Calculated properties

r2SCAN+rVV10 run on SrIn₂O₄ (001) on top of SnO₂ (110), fit 3 finished: ideal work of separation = 1.70 J m-2, shortest nearest-neighbour distance across the interface = 2.05 Å, interfacial dipole shift = -2.15 eV
r2SCAN+rVV10 run on two-layer Ta₃SiTe₆ slab (remark: this method failed a lab check: work of separation) finished: W_sep = 0.365 J m-2
r2SCAN+rVV10 run on Pt3Sn(111) on OsB2(210) (ruthenium diboride structure) finished: ideal work of separation = 3.18 J m-2, adhesion energy Wad (capped at twice the metal's surface energy) = 3.18 J m-2, vertical distance across the interface = 1.30 Å
r2SCAN+rVV10 run on hexagonal BN (0001) on top of BaMg₂As₂ (0001), fit 3 finished: ideal work of separation = 0.312 J m-2, shortest nearest-neighbour distance across the interface = 3.19 Å, interfacial dipole shift = -0.544 eV
r2SCAN+rVV10 run on C2/m Ta2Te3(20-1) on P63/mmc Hf(10-10) finished: ideal work of separation = 1.75 J m-2, shortest nearest-neighbour distance across the interface = 2.79 Å, V_CPD = 0.89 eV
r2SCAN+rVV10 run on PtSe₂ (0001) on top of CaCN₂ (112̄0) (remark: this method failed a lab check: work of separation) finished: ideal work of separation = 0.38 J m-2
r2SCAN+rVV10 run on Fd-3m La2Hf2O7(110) on P63/mmc LiO(11-20) finished: ideal work of separation = 0.91 J m-2, shortest nearest-neighbour distance across the interface = 1.85 Å, interfacial dipole shift = -0.32 eV
r2SCAN+rVV10 run on Fm-3m Ca(100) on Cmcm AgCuS(010), fit 3 (remark: this method failed a lab check: work of separation) finished: ideal work of separation = 3.07 J m-2
r2SCAN+rVV10 run on GdTaO₄ (001) on top of Si (110) finished: ideal work of separation = 1.21 J m-2, shortest nearest-neighbour distance across the interface = 1.69 Å, interfacial dipole shift = -0.553 eV
r2SCAN+rVV10 run on ErMg (100) on top of La₂Si₂O₇ (011) (remark: this method failed a lab check: work of separation) finished: ideal work of separation = 1.25 J m-2
r2SCAN+rVV10 run on Bi (011̄2) on top of ScAlN₂ (110) [wurtzite (10-10)] (remark: this method failed a lab check: work of separation) finished: ideal work of separation = 0.827 J m-2
r2SCAN+rVV10 run on Pnma Sr3GeO(100) on F-43m SiGe(110) finished: ideal work of separation = 1.37 J m-2, shortest nearest-neighbour distance across the interface = 3.20 Å